Formula & Space group & Functional & Remark & Result \\
\hline
monoclinic C$_{5}$Nb$_{5}$Zr & No. 12 & r2SCAN meta-GGA & - & elastic stiffness C11 500 GPa; elastic stiffness C12 118 GPa; elastic stiffness C13 162 GPa; elastic stiffness C22 544 GPa; elastic stiffness C23 114 GPa; elastic stiffness C33 501 GPa \\
orthorhombic O$_{5}$PbTi$_{2}$ & No. 59 & r2SCAN meta-GGA & without LO-TO splitting & highest optical phonon frequency at Γ 870 cm-1 \\
monoclinic AlAsIn$_{2}$Sb$_{4}$ & No. 6 & PET-MAD-S 1.6 (machine-learned potential) & - & Voigt–Reuss–Hill shear modulus 7.13 GPa; modulus of elasticity (Hill average) 20.19 GPa; ν$_{H}$ 0.416; isotropic aggregate V$_{P}$ 3.104 km s⁻¹; S-wave velocity of the polycrystalline material 1.179 km s⁻¹; θ$_{D}$^el 124.0 K \\
monoclinic AgF$_{7}$Na$_{3}$ & No. 8 & r2SCAN meta-GGA & - & energy above hull (E$_{hull}$) 36 meV per atom; cohesive energy per atom 3.19 eV atom⁻¹; theoretical density 3.42 g/cm³ \\